Computed values

| compound | space group | functional | result |
|---|---|---|---|
| ZrNiRhSi2 | I-4m2, No. 119 | r2SCAN | net magnetization 0.00 μ_B/atom |
| P-3m1 HfS2(0001) on P21/c LaVO4(010) | - | r2SCAN+rVV10 | W_sep 0.274 J/m²; minimum interfacial distance 2.83 Å; interface dipole potential step ΔV -0.138 eV |
| Tl2TiTe3O12 | C2 | r2SCAN | average electron effective mass 0.66 m_e |
| Bi4Te3S3 | R-3m | r2SCAN+rVV10 | bulk modulus K 32 GPa |